Formula	Symmetry	System	Method	Remark	Result
Sr2BiInSe5	Cmc21	-	r²SCAN+rVV10 shifted to the HSE06 gap	-	refractive index along the a axis at 589 nm 3.28; refractive index along the b axis at 589 nm 3.07; nc(589 nm) 3.23
MoNiAu2	#99	-	PBEsol	-	directionally averaged resistivity–mean free path product 9.219 10⁻¹⁶ Ω m²; bulk resistivity × MFP, basal plane 8.105 10⁻¹⁶ Ω m²; out-of-plane (c-axis) ρλ product 12.71 10⁻¹⁶ Ω m²; Poisson's ratio from the Hill-averaged bulk and shear moduli 0.364; longitudinal wave speed cL in a polycrystal 4.373 km s⁻¹; polycrystalline transverse sound velocity 2.021 km s⁻¹
Ag3SO4F	#215	-1.2% biaxial strain parallel to (001)	LDA	-	volume per atom 12.9 Å³ per atom
MoAl2Cu	P4/mmm	-	MS-B86bl	-	formation enthalpy -0.13 eV/atom
MgGaRhO4	#74	-	HSE06	-	calculated band gap Eg 2.58 eV
C13H14Br2	#2	-	r²SCAN+rVV10	-	second-order elastic constant C45 1.2 GPa; second-order elastic constant C46 0.7 GPa; second-order elastic constant C56 -1.2 GPa
Mg6SiO8	#225	conduction electrons	r²SCAN with spin–orbit coupling	-	thermopower at 900 K for a doping level of 1e+18 cm⁻³ -518 uV/K; thermopower at 900 K for a doping level of 1e+19 cm⁻³ -321 uV/K; thermopower at 900 K for a doping level of 1e+20 cm⁻³ -142 uV/K
In32Sn8GeS31	#146	-	HSEsol	-	volume per atom 26.1 Å³ per atom
Au2Zn3	#43	-	r²SCAN	-	Bader partial charge averaged over Au sites -0.66 e; Bader partial charge averaged over Zn sites 0.44 e
BeZnSeTe	#160	-	PBEsol	-	harmonic average of the effective mass of holes over crystal directions 0.271 m_0
K5CmO5	C2/m	-	r²SCAN	-	energy above hull (E_hull) 0.0 meV atom⁻¹; atomization energy per atom 3.81 eV/atom; density 4.13 g/cm3; total moment μ_tot 0.00 μB per formula unit; ΔHf (incl. SOC) -1.825 eV/atom
Pd4PtAg5	#2	-	r²SCAN	-	second-order elastic constant C44 57.1 GPa; second-order elastic constant C55 50.7 GPa; second-order elastic constant C66 41.3 GPa; second-order elastic constant C14 8.3 GPa; second-order elastic constant C15 10.4 GPa; second-order elastic constant C16 -18.6 GPa
Na7Al2Sb5	#11	-	r²SCAN+rVV10	-	second-order elastic constant C44 13.4 GPa; second-order elastic constant C55 19.5 GPa; second-order elastic constant C66 19.4 GPa; second-order elastic constant C15 0.7 GPa; second-order elastic constant C25 -1.7 GPa; second-order elastic constant C35 0.1 GPa
CeFeCl6	#12	-	r²SCAN+U+rVV10	-	antiferromagnetic ordering temperature 5.7 K; MFA critical temperature Tc 13 K; paramagnetic Curie temperature θp 4.6 K
Ba2AuIn	P4/mmm	-	r²SCAN	-	plasma frequency 3.48 eV; root mean square (RMS) electron velocity on the Fermi surface 4.91 ×10⁵ m/s; ρ0 × λ 22.3 ×10⁻¹⁶ Ω m²; smallest intraband plasma frequency 2.20 eV; plasma frequency along the direction where it is highest 3.97 eV; ρλ product along the best axis 17.6 ×10⁻¹⁶ Ω m²
CuMg2AlSe4	#121	Sc_{Mg}	r²SCAN with HSE06 band edges	further charges may be stable	PL FWHM (300 K, hole capture, initial charge 0) 0.28 eV
C10H8O6Pb	#15	-	r²SCAN+rVV10	-	Bader volume averaged over Pb sites 23.3 Å³; Bader volume averaged over H sites 4.9 Å³; Bader volume averaged over C sites 8.3 Å³; Bader volume averaged over O sites 15.2 Å³
FeNi2AuN	#123	-	r²SCAN with spin–orbit coupling	-	magnetocrystalline anisotropy constant -3.64 MJ/m³; magneto-crystalline anisotropy energy E_MCA -1.3 meV per magnetic atom
gamma-H4NI	-	-	M08-HX	-	calculated lowest direct bandgap 6.803 eV
sodium iron trifluoride (NaFeF3)	#63	-	r²SCAN+U	-	EFG Vzz (Na) 0.23 ×10²¹ V/m²; Na quadrupolar asymmetry parameter ηQ 0.75; size of the Na NMR quadrupolar coupling CQ 0.572 MHz; highest pure quadrupole resonance frequency of sodium 0.311 MHz; EFG Vzz (Fe) 17.9 ×10²¹ V/m²; Fe quadrupolar asymmetry parameter ηQ 0.53
Li2(O2)Br2	#12	-	r²SCAN+rVV10	-	Bader partial charge averaged over Li sites 0.91 e; Bader partial charge averaged over Br sites -0.88 e; Bader partial charge averaged over O sites -0.03 e
CoSc7Cl12	R-3	(11-20) surface, ending in Cl over Cl	r²SCAN	-	E_surf 0.19 J m⁻²
CaSi6N8	#44	-	r²SCAN	-	band center of the strongest IR absorption 875 cm^-1; integrated IR intensity (strongest peak) 4777 km/mol; combined IR intensity of all vibrational modes 18405 km/mol; maximum polar-mode LO frequency ωLO 1164 cm^-1
RuSn5Pb3	#189	-	HISS	-	volume per atom 26.0 Å³ per atom
NiRhCu3	Cc	-	r²SCAN	-	number of electrons in occupied 3d states per Ni atom 8.9; centre of gravity of the occupied Ni 3d states with respect to the Fermi energy -1.73 eV; number of electrons in occupied 4d states per Rh atom 8.4; centre of gravity of the occupied Rh 4d states with respect to the Fermi energy -2.85 eV; number of electrons in occupied 3d states per Cu atom 9.8; centre of gravity of the occupied Cu 3d states with respect to the Fermi energy -2.84 eV
ordered Ba0.4Sr0.4Ca0.2TiO3	#6	-	HSE06	-	calculated band gap Eg 3.43 eV
Y2Rh	#62	-	r²SCAN	-	spectral reflectance R(λ) at 450 nm 50 %; spectral reflectance R(λ) at 550 nm 48 %; spectral reflectance R(λ) at 633 nm 46 %; spectral reflectance R(λ) at 650 nm 48 %
YNiSi2	R-3m	-	r²SCAN	-	spectral reflectance R(λ) at 450 nm 46 %; spectral reflectance R(λ) at 550 nm 46 %; spectral reflectance R(λ) at 633 nm 45 %; spectral reflectance R(λ) at 650 nm 45 %
BeZnSn2As4	#82	-	r²SCAN	-	electron Fröhlich parameter αe 0.065; conduction-band polaron binding energy 1.9 meV; e⁻ polaron eff. mass 0.069 m_0; hole polaron coupling constant (Froehlich alpha) 0.131; hole polaron binding energy 3.8 meV; effective mass of the hole polaron 0.26 m_0
BaSbAs2	C2/m	-	optB86b-vdW	-	net magnetic moment μ 0.00 μ_B/atom
Nb3Si(110) on a Te2O5(001) substrate	-	-	r²SCAN+rVV10	this method failed a lab check: work of separation	W_sep 4.39 J m⁻²
gamma-Co2Zn11	-	-	r²SCAN	-	formation enthalpy -0.07 eV/atom